Computed values

Crystal; Space group; Theory; Remark; Result
Cd4HgTe5; Imm2; LDA; -; "volume of the unit cell 652.8 Å³; number of formula units Z 2"
CsRb2Au3P2; R-3m, rhombohedral; r2SCAN; -; unit-cell volume (hexagonal axes, Z = 3) 721.3 Å³
Ni7Au; Fm-3m; EAM (force field); -; "unit cell volume 372.3 Å³; number of formula units Z 4"
GeSi3O8; P3, trigonal; PBEsol; -; "volume of the conventional unit cell 194.7 Å³; number of atoms in the cell 12"
ScNi5; F-43m, cubic; r2SCAN; -; "unit cell volume 292.3 Å³; number of atoms in the cell 24; volume per atom 12.18 Å³"
Sr2Y2CP2; Cm, monoclinic; r2SCAN; -; "conventional cell volume (Z = 4) 793.5 Å³; volume per atom 28.34 Å³"
MgZnIn2; R-3m, rhombohedral; r2SCAN; -; unit cell volume (hexagonal axes, 12 atoms) 263.3 Å³
CaRh3SnGe; P-6m2, hexagonal; SevenNet-0 (machine-learned potential); -; "volume of the unit cell 114.0 Å³; number of formula units Z 1; volume per atom 19.00 Å³"
Nb6IrAl; Pm-3; r2SCAN; -; "conventional cell volume 137.4 Å³; number of atoms in the cell 8"
Pb2TiNbO6; P4/mmm; MACE-MPA-0 (machine-learned potential); -; unit cell volume (Z = 1) 132.9 Å³
Co3Ge2S2; R-3m; PBEsol; -; "volume of the conventional unit cell (hexagonal axes) 276.9 Å³; number of atoms in the cell 21"
MgZnO2; P4/mmm, tetragonal; PET-OMat-S (machine-learned potential); -; "unit cell volume 39.77 Å³; number of formula units Z 1"
CoCrO4; Pnma; PBEsol; doubtful: the cells may be in different spin or electronic states, so their differences needn't come from the stated change; "cell volume 248.3 Å³; number of formula units Z 4; volume per atom 10.34 Å³"
Zn2TiO4; I4/mmm, tetragonal; PBEsol; -; conventional cell volume (Z = 2) 153.5 Å³
Al4GeC2; C2/m, monoclinic; r2SCAN; -; "unit cell volume 431.8 Å³; number of formula units Z 4"
MgIn2O4; Cmce, orthorhombic; vdW-DF2; -; "unit cell volume 384.0 Å³; number of formula units Z 4"
MgCdSe2; Amm2, orthorhombic; PBEsol; -; cell volume V (16 atoms) 449.9 Å³
Si4GeSn3; Pmm2, orthorhombic; HISS; -; "unit cell volume 200.2 Å³; number of atoms in the cell 8"
Y3ScAl2N6; C2/m, monoclinic; HSE06; -; "cell volume V (24 atoms) 293.9 Å³; volume per atom 12.24 Å³"
CoNiAs; P4/nmm, tetragonal; r2SCAN; -; "cell volume 73.08 Å³; number of atoms in the cell 6; volume per atom 12.18 Å³"
Li5VO5; C2/m, monoclinic; vdW-DF-cx; -; "cell volume 197.8 Å³; number of atoms in the cell 22"
MgLaCu2Sb2; P-3m1; r2SCAN; -; volume of the unit cell (6 atoms) 129.9 Å³
Rb2NdPuTe4; P2/m, monoclinic; r2SCAN+rVV10; -; "conventional cell volume 309.8 Å³; number of atoms in the cell 8; volume per atom 38.73 Å³"
Cu2HgSnTe4; I-42m, tetragonal; BEEF-vdW; -; "conventional cell volume 515.4 Å³; number of atoms in the cell 16; volume per atom 32.22 Å³"
TlNbO4; Pnc2; r2SCAN; -; cell volume V (12 atoms) 154.3 Å³
PdS2; Pnnm; mBEEF; -; volume of the conventional unit cell (Z = 2) 107.3 Å³
W3V; P4/mmm; PBEsol; -; "unit-cell volume (Z = 1) 60.09 Å³; volume per atom 15.02 Å³"
RuNi; R-3m, rhombohedral; LDA; -; "cell volume V (hexagonal axes) 70.70 Å³; number of atoms in the cell 6"
CsNbO3; R-3, rhombohedral; HSE06; -; volume of the unit cell (hexagonal axes, 30 atoms) 550.8 Å³
Ge3Si3N8; Cc, monoclinic; r2SCAN; -; "unit cell volume 638.4 Å³; number of atoms in the cell 56"
Cs2PdSe2; Ibam, orthorhombic; r2SCAN+rVV10; -; "unit-cell volume 695.8 Å³; number of formula units Z 4"
Bi5SbSe2Te7; P3m1, trigonal; r2SCAN+D3(BJ); -; conventional cell volume (15 atoms) 497.4 Å³